Computed values

When the (11-20) surface of TlMnSbI6 [P312] (7.5 Å film) is calculated with DFT (r2SCAN), the maximum site-projected spin moment is 4.526 μB.
When ScMnCl5 [C2/c, no. 15] (parallel spin alignment) is calculated with PBEsol+U, the maximum site-projected spin moment is 4.406 μB.
When substitutional S on the Cl site (site 2 of 2) in RbCl [R3m, no. 160] (7.14% S-doped) is calculated with hybrid DFT (HSE06) (remark: doubtful: differences from other cells or methods may come from unequal k-meshes, smearings or other settings), the maximum site-projected spin moment is 0.511 μB.
When substitutional Se on the Br site in RbCaBrI2 [P2_1/m, no. 11] (1-in-6 replacement) is calculated with HISS (remark: doubtful: the result may have an error that comes from the set-up or the analysis), the maximum site-projected spin moment is 0.698 μB.
When the (110) surface of triclinic CuWO4 [P-1] (3.4 Å film) is calculated with hybrid DFT (HSE06) (remark: not the ground state), the maximum site-projected spin moment is 0.749 μB.
We ran SCAN on CsRb2MnO4 [I-42m, no. 121] and found that its maximum site-projected spin moment is 1.630 μB.
When UNBr [P4/nmm, no. 129] is calculated with PBEsol+SOC, the maximum site-projected spin moment is 1.538 μB and the max. abs. orbital moment on a single atom is 1.537 μB.
When CaMnF6 [Fm-3m, no. 225] is calculated with DFT (r2SCAN), the maximum site-projected spin moment is 2.755 μB.
When Ba2LuFeO6 [Fm-3m, no. 225] is calculated with r²SCAN-L (remark: not the ground state), the maximum site-projected spin moment is 2.299 μB.
We ran mTASK on CsOsF6 [R-3m, no. 166] and found that its maximum site-projected spin moment is 2.526 μB.
When Ba5Co5O14 [P-3m1, no. 164] is calculated with mBEEF, the maximum site-projected spin moment is 2.947 μB.
We ran HISS on Gd2O2Te [I4/mmm] and found that its maximum site-projected spin moment is 6.856 μB.
When Mo4AlS8 [I-4m2, no. 119] is calculated with hybrid DFT (HSE06), the maximum site-projected spin moment is 0.202 μB.
We ran r²SCAN+D3(BJ)-ATM on Ba2V3O9 [P2_1, no. 4] (+2.25% strain along [001], no Poisson relaxation) and found that its maximum site-projected spin moment is 0.770 μB, its strain energy E_s is 2.689 meV per atom and its tension-positive uniaxial stress is 2.565 GPa.
We ran r²SCAN+rVV10 on NaRuF6 [R-3, no. 148] ((0001) in-plane biaxial strain of -0.5%) and found that its maximum site-projected spin moment is 2.188 μB.
We ran DFT (r2SCAN) on PbMoF6 [I4/m] and found that its maximum site-projected spin moment is 1.264 μB.